Calculated properties

- CsAcF4 (space group P4/mmm, #123): DFT-r2SCAN mh (∥ ab) 3.8 m₀, hole mass parallel to the c-axis 27 m₀
- CoGaIO6 (space group P-31c, #163): DFT-r2SCAN mh (∥ ab) 9.6 m₀
- ZrTiI6 (space group C2/m): r2SCAN+U+rVV10 hole mass along the a-axis 5.2 m₀, hole effective mass along [010] 8.2 m₀, hole mass parallel to the c-axis 32 m₀
- alpha-Tb2Si2O7: DFT-r2SCAN hole effective mass at 19° from the normal to the ac plane 8.2 m₀, hole mass 18° off the a-axis 14 m₀
- C7H7MgNO6 (space group C2/c, #15): r2SCAN+rVV10 hole effective mass along [010] 2.7 m₀, hole mass along the a-axis 5.7 m₀
- CsAcTiO4 (space group P21/m, #11): DFT-r2SCAN hole effective mass along [010] 3.0 m₀, hole mass 5° off the a-axis 11 m₀
- CdScO(AsO4) (space group C2/c, #15): DFT-r2SCAN hole mass 6° off the ab-plane normal 1.5 m₀, hole mass 6° off the a-axis 4.9 m₀, hole effective mass along [010] 17 m₀
- Sr2YMoO6 (space group C2/m, #12): r2SCAN+U hole effective mass along [010] 4.4 m₀, valence-band hole effective mass at an angle of 11° to c 5.6 m₀, effective mass of holes at 11° to the bc-plane normal 28 m₀
- C8H16Br2CuN8O2 (space group P21/c, #14): r2SCAN+rVV10 effective hole mass mh along the reciprocal axis a* 5.8 m₀, hole mass parallel to the c-axis 10 m₀, hole effective mass along [010] 13 m₀
- NaNb3O8 (space group Ibam, #72): DFT-r2SCAN hole mass parallel to the c-axis 0.69 m₀, hole effective mass along [010] 4.3 m₀, hole mass along the a-axis 14 m₀
- ordered W0.5Mo0.5Se0.5S1.5 (space group P3m1, #156): r2SCAN+rVV10 mh (∥ ab) 0.65 m₀, hole mass parallel to the c-axis 4.8 m₀
- YbGeI4 (space group C2/m, #12): r2SCAN+rVV10 hole effective mass along [010] 12 m₀